First-principles data

[r2SCAN+rVV10] thallium yttrium zirconium sulfide TlYZr₃S₈ (space group R-3m, No. 166): total magnetic moment = 0.00 μB per formula unit
[r²SCAN] sodium magnesium arsenide NaMgAs (space group P4/nmm, No. 129): net moment = 0.00 μB/formula unit
[GGA-PBEsol] intermetallic MnFe₈Pt₃ (space group Pmmm, No. 47) (remark: not the ground state): magnetic moment per formula unit = 23.65 μB
[r²SCAN] CsBa4Nb5WO20 (space group Pmmm): magnetic moment = 0.00 μB/formula unit
[GGA-PBEsol] Ca2Cu3O6 (space group C2/m): magnetic moment = 0.00 μB/formula unit
[PBE+U] V₄Sn₂O₉F₂ (space group C2/m, No. 12) (remark: another spin order may be lower): total spin moment = 3.99 μB per formula unit
[r2SCAN+rVV10] Na2Si2S5 (space group Cmcm): magnetic moment per formula unit = 0.00 μB
[GGA-PBE] intermetallic PtNi₃ (space group C2/m, No. 12): magnetic moment = 2.39 μB/formula unit
[GGA-PBEsol] intermetallic TiTa₂Fe₃ (space group P4/mmm, No. 123): net magnetic moment = 1.70 μB/formula unit
[HSE] Ba2Zr7O16 (space group R-3): net magnetic moment = 0.00 μB per formula unit
[revPBE] intermetallic TiAu₂ (space group I4/mmm, No. 139): total magnetic moment = 0.32 μB per formula unit
[r2SCAN+D4] beta-CdUO₄: net magnetic moment = 0.00 μB/formula unit
[r²SCAN] Sc₂IrRuCo₄C₂ (space group I4/mmm, No. 139) (remark: another spin order may be lower): total magnetic moment = 4.38 μB per formula unit
[rMS-RPBEl] molybdenum manganese bromide MoMnBr₅ (space group C2/c, No. 15) (remark: another spin order may be lower): magnetic moment = 2.00 μB per formula unit
[GGA-PBE] FeTi2O4 (space group Fd-3m) (remark: doubtful; another spin order may be lower): net magnetic moment = 2.30 μB per formula unit
[r2SCAN+U] nickel gallium oxide Ni₂GaO₄ (space group Fd-3m, No. 227): total spin moment = 3.00 μB per formula unit
[r²SCAN] intermetallic Rb₂AuSn (space group Cmcm, No. 63): total spin moment per formula unit = 0.19 μB
[GGA-PBEsol] intermetallic CoPdPt₆Ni₆ (space group Cm, No. 8) (remark: another spin order may be lower): total magnetic moment per formula unit = 8.03 Bohr magnetons
[HSE] Ag₂InBS₄ (space group I-4, No. 82): magnetic moment = 0.00 μB/formula unit
[DFT-LDA] molybdenum beryllium boride MoBeB (space group P6₃/mmc, No. 194): total magnetic moment = 0.00 μB/formula unit
[r²SCAN] ZrTi2 (space group P6/mmm): total magnetic moment = 0.00 μB per formula unit
[r²SCAN] intermetallic Zr₅OsIr₂ (space group Amm2, No. 38): net magnetic moment = 0.00 μB/formula unit
[B3LYP] TlCu₁₂Al₁₁Te₁₂S₁₂ (space group P1, No. 1): net moment per formula unit = 0.00 μB
[r2SCAN+rVV10] Ga₄Te₇Cl₂ (space group P2/m, No. 10): total spin moment = 0.00 μB per formula unit
[r2SCAN+rVV10] LiSbSe₂ (space group R-3m, No. 166): total magnetic moment per formula unit = 0.00 Bohr magnetons
[r2SCAN+rVV10] Sr(NO₃)₂ (space group P2₁/c, No. 14): total magnetic moment = 0.00 μB per formula unit
[B3LYP] barium hafnium oxide Ba₂HfO₄ (space group I4/mmm, No. 139): total magnetic moment per formula unit = 0.00 Bohr magnetons
[r²SCAN] titanium vanadium antimonide TiVSb (space group Pnma, No. 62): net moment = 0.00 μB/formula unit
[r2SCAN+rVV10] intermetallic Cs₃Bi (space group Fm-3m, No. 225): magnetic moment = 0.00 μB/formula unit
[r²SCAN] intermetallic MnPd₆In (space group P4/mmm, No. 123): total spin moment per formula unit = 4.63 μB
[r2SCAN+rVV10] CsYS2 (space group R-3m): total magnetic moment = 0.00 μB/formula unit
[r²SCAN] intermetallic BaAg₅Al₇ (space group Imm2, No. 44): magnetic moment = 0.00 μB/formula unit